Simulation summary

When TiMo15 (No. 221) is calculated with EAM (force field), the unit cell volume is 251.4 Å³, the number of formula units Z is 1 and the volume per atom is 15.71 Å³.

When MgIn6HfO12 (No. 5) is calculated with PBE, the unit-cell volume is 615.5 Å³ and the number of formula units Z is 2.

When BaMnAlIn2 (No. 123) is calculated with r2SCAN-L, the unit cell volume (Z = 1) is 125.3 Å³.

We ran PBEsol on lanthanum trialuminide (LaAl3) (No. 166) and found that its volume of the unit cell (hexagonal axes) is 745.9 Å³ and its number of atoms in the cell is 36.

We ran r2SCAN on Sr3Sn2Si2 (No. 71) and found that its cell volume (Z = 2) is 415.9 Å³.

When LiBiSe2 (No. 166) is calculated with vdW-DF-C09, the unit cell volume (hexagonal axes, Z = 3) is 284.6 Å³.

We ran GFN1-xTB (tight binding) on TiMo3S8 (No. 187) (remark: doubtful: it relaxed to a cell whose proportions differ from the given one's by over 8%) and found that its cell volume (Z = 1) is 213.7 Å³.

When YNiRuSi2 (I-4m2) is calculated with r2SCAN, the volume of the unit cell is 155.7 Å³ and the number of atoms in the cell is 10.

We ran r2SCAN+rVV10 on Tl2CuBrCl3 (No. 71) and found that its cell volume V is 378.6 Å³, its number of formula units Z is 2 and its volume per atom is 27.04 Å³.

When Sn6O (P-31m) is calculated with PBEsol, the cell volume V is 164.7 Å³ and the number of formula units Z is 1.

When InGaSSe (No. 160) is calculated with PBE+D3(BJ), the unit cell volume (hexagonal axes) is 303.2 Å³ and the number of formula units Z is 3.

We ran optB88-vdW on CsLu2F7 (No. 65) and found that its unit cell volume (Z = 2) is 341.3 Å³.

We ran r2SCAN on Sr8CuGa2 (C2/m) and found that its volume of the unit cell is 839.7 Å³ and its number of atoms in the cell is 22.

When HfZr3Si2C6 (No. 156) is calculated with r2SCAN, the unit-cell volume is 172.0 Å³, the number of atoms in the cell is 12 and the volume per atom is 14.34 Å³.

When MgZnO2 (No. 166) is calculated with PBEsol, the cell volume V (hexagonal axes) is 228.7 Å³ and the number of formula units Z is 6.

We ran r2SCAN on AuGaS2 (No. 121) and found that its volume of the conventional unit cell (16 atoms) is 382.3 Å³ and its volume per atom is 23.90 Å³.

When KFe2SbO5 (No. 13) is calculated with r2SCAN+U, the cell volume V is 271.6 Å³ and the number of atoms in the cell is 18.

We ran r2SCAN on Pt4Au (I4/m) and found that its cell volume V (Z = 2) is 157.1 Å³ and its volume per atom is 15.71 Å³.

We ran r2SCAN on Nb3MoCN2 (No. 71) and found that its unit cell volume (Z = 2) is 165.0 Å³.

We ran r2SCAN on ScPdAs (No. 216) and found that its volume of the conventional unit cell (Z = 4) is 226.3 Å³.

We ran r2SCAN on Ca2Ni2Ga (No. 12) and found that its volume of the unit cell (Z = 2) is 192.9 Å³.

When Pt2BiSb (No. 187) is calculated with r2SCAN, the unit cell volume (4 atoms) is 87.96 Å³ and the volume per atom is 21.99 Å³.

When Ag2BrI (No. 12) is calculated with PBE, the unit cell volume is 652.0 Å³ and the number of formula units Z is 6.

When Sr6PN2I3 (No. 12) is calculated with r2SCAN+rVV10, the volume of the conventional unit cell (24 atoms) is 695.0 Å³.